Calculated properties

When MnGaSi [I4/mmm] is calculated with r2SCAN meta-GGA, the interband ε2 (0.5 eV) is 17, the interband ε2 (0.75 eV) is 15, the interband ε2 (1 eV) is 16, the interband ε2 (1.25 eV) is 10, the interband ε2 (1.5 eV) is 6.8 and the interband ε2 (2 eV) is 7.1.
When neutral antisite vanadium on the Cu sublattice (2-fold site) in BaH2Cu3V2O10 [C2/m] (36-atom supercell) is calculated with r2SCAN meta-GGA (remark: not the ground state), the mean outward shift of the defect site's first shell of neighbours is 0.059 Å and the largest shift of a host atom is 0.372 Å.
We ran HSE06 hybrid DFT on BaLa2O4 [Pnma] and found that its least vertical distance from the electrons' band to the next, near its edge, in HSE06, up to 5 eV is 0.35 eV.
When DyPtSi3 [I4mm] is calculated with HSE06 hybrid DFT, the density of states within about 0.2 eV of the Fermi level is 0.244 states/eV per atom, the spin polarisation near the Fermi level is 2.86 % and the largest spin moment on one atom is 5.028 μB.
When the Al4GaP3As2 (010) surface [Cm] (slab thickness = 3.9 Å) is calculated with GGA-PBEsol, the surface energy is 0.73 J/m2.
When Sr2CuS3 [Immm] is calculated with SevenNet-l3i5 (machine-learned potential), the lowest optical phonon at the zone centre (negative if imaginary) is 67.65 cm⁻¹.
When Mg2SnO4 [Pbam] is calculated with r2SCAN meta-GGA, the mean on site force constant (Mg) is 165 N/m, the mean on site force constant (Sn) is 466 N/m and the mean on site force constant (O) is 216 N/m.
When Ti2V2GaS8 [Imm2] is calculated with HSE06 hybrid DFT (remark: doubtful: it includes the strain energy of another functional's geometry), the formation energy is -1.37 eV/atom.
When Sc6Ru4FeCo [P4/mmm] (ε_[100] = +2%, uniaxial) is calculated with r2SCAN meta-GGA, the net magnetic moment is 0.23 μB/atom.
We ran PBE0 on Ag2YGaSe4 [I-4] and found that its lowest optical phonon at the zone centre (negative if imaginary) is 27.38 cm⁻¹.
When L12 Al3Y is calculated with PET-MAD-S 1.6 (machine-learned potential), the lowest optical phonon at the zone centre (negative if imaginary) is 154.3 cm⁻¹.
When CsH3PO3F [P21/c] is calculated with r²SCAN+rVV10, the electron density of states mass is 2.0 m_e, the effective density of conduction states at 300 K is 7.3e+19 per cm³, the distance to the next conduction band is 0.00 eV, the hole mass is 15 m_e, the hole density of states mass is 15 m_e and the effective density of valence states at 300 K is 1.4e+21 per cm³.
We ran r2SCAN meta-GGA on Ta5As4 [I4/m] and found that its highest mode slope is 2.7 cm-1/GPa, its highest mode Gruneisen parameter is 1.44, its least Gruneisen parameter of modes from 50 cm-1 is 0.1 and its bulk modulus is 137 GPa.
We ran HSE06 hybrid DFT on a Ba vacancy defect in BaSi4O9 [P-6c2] and found that its emission width at 300 K (electron capture at charge -1) is 0.86 eV.
We ran HSE06 hybrid DFT on Au4CuZnGa2 [P4/mmm] (at the lattice parameters of Rh4CuZnGa2) and found that its theoretical band gap is 0.00 eV.
When Y3Au2Si3 [Cmcm] is calculated with r2SCAN meta-GGA, the states at Fermi level with spin-orbit coupling is 0.39 per eV per atom.